Simulation summary

Within DFT (r2SCAN), CuSbO3F (P-1) is found to have a spacing between the uppermost valence band and the next one of like spin of 0.05 eV.
NbRu (101) grown on HfIr3 (100) was studied in r2SCAN+rVV10, where its work of separation W_sep equals 5.45 J/m2, its shortest film–substrate distance equals 2.46 Å and its work function difference (film minus the substrate) equals -0.608 eV.
Within r2SCAN+rVV10 with dielectric-dependent hybrid r2SCAN band edges, CuCl (110) on a CuInS2 (110) substrate (remark: this method missed its lab check) is found to have a valence band offset ΔEv (positive if lower in the substrate) of -0.49 eV and a conduction band offset ΔEc (positive if lower in the substrate) of 1.39 eV.
orthorhombic Mg6GaSn2 (Immm, no. 71) was studied in DFT (r2SCAN), where its C11 equals 87.4 GPa, its C12 equals 29.2 GPa, its C13 equals 19.9 GPa, its C22 equals 81.2 GPa, its C23 equals 28.2 GPa and its C33 equals 87.7 GPa.
Within r2SCAN+rVV10 shifted to the HSE06 gap, VAtO5 (Cc) is found to have a RI (589 nm, ⊥ bc plane) of 2.45, a n (E ∥ b, λ = 589 nm) of 2.78 and a c-axis refractive index at 589 nm of 2.85.
Within r2SCAN+rVV10, SnSeS (P63mc) is found to have an avg. Bader vol. (Sn) of 15.6 Å^3, an avg. Bader vol. (Se) of 30.3 Å^3 and an avg. Bader vol. (S) of 28.0 Å^3.
rhombohedral CuInCr4S8 (R3m, no. 160) was studied in DFT (r2SCAN), where its D_calc equals 4.12 g/cm³.
orthorhombic LaPt (Cmcm, no. 63) was studied in DFT (r2SCAN), where its bandwidth of hyperbolic dispersion equals 0.00 eV, its C*ab equals 5, its CIE 1976 lightness (L*) equals 71, its a* value equals 1, its b* equals -5 and its minimum plasma frequency over polarization directions equals 4.58 eV.
Within r2SCAN+rVV10, CuGa2(SeO3)4 (P21/c) is found to have a C11 of 44.2 GPa, a C12 of 13.8 GPa, a C13 of 15.3 GPa, a C22 of 79.5 GPa, a C23 of 23.5 GPa and a C33 of 52.6 GPa.
Within DFT (r2SCAN), cubic Gd3In (Pm-3m, no. 221) is found to have an imaginary part of the dielectric constant due to interband transitions at 0.5 eV of 39, an imaginary part of the dielectric constant due to interband transitions at 0.75 eV of 39, an imaginary part of the dielectric constant due to interband transitions at 1 eV of 36, an imaginary part of the dielectric constant due to interband transitions at 1.25 eV of 31, an imaginary part of the dielectric constant due to interband transitions at 1.5 eV of 28 and an imaginary part of the dielectric constant due to interband transitions at 2 eV of 16.
Within r2SCAN+U, Zn2FeCr3O8 (R-3m) is found to have a mean Zn on-site force constant of 166 N/m, a mean Fe on-site force constant of 255 N/m, a mean Cr on-site force constant of 372 N/m and a mean O on-site force constant of 234 N/m.
Within r2SCAN+rVV10 with HSE06 band edges, substitutional Mg on the Al site in tetragonal Ga2AlSb3 (I-4m2, no. 119) (in the growth that favours it most) is found to have an E_f(q = 0, EF = E_VBM) of 0.89 eV and an E_f(q = -1, EF = E_VBM) of 0.90 eV.
amorphous C75H25 at 1.807 g/cm³ was studied in r2SCAN+rVV10 (remark: a learned potential made the glass; this method failed its lab check; its conductivities tend to be low), where its Allen–Feldman thermal conductivity κAF at T = 600 K equals 1.67 W m⁻¹ K⁻¹.
Within DFT (r2SCAN), hexagonal trivanadium tetrasulfide (P63/m, no. 176) (at 600 K) is found to have a phonon frequency at 50% of cumulative κ_lat (grain size 100 nm) of 74 cm^-1 and a phonon frequency at 90% of cumulative κ_lat (grain size 100 nm) of 132 cm^-1.
Within DFT (r2SCAN), orthorhombic Sc4PdC2 (Cmcm, no. 63) is found to have a formation energy of -0.63 eV/atom.
monoclinic TaNbW2Si4C8 (Cm, no. 8) was studied in DFT (r2SCAN), where its D_calc equals 7.436 g/cm³, its average nearest-neighbour interatomic distance equals 1.940 Å, its unit cell dimension a equals 22.77 Å, its b lattice parameter equals 3.149 Å, its c lattice constant equals 5.453 Å and its conventional unit cell angle β equals 103.8 deg.